| crystal | symmetry | method | electron effective mass in a direction tilted 9 degrees from the a axis [m0] | electron effective mass at 23° from [110] [m0] |
|---|---|---|---|---|
| C7H11N3O3 | P-1 | r2SCAN+rVV10 | 4.8 | 32 |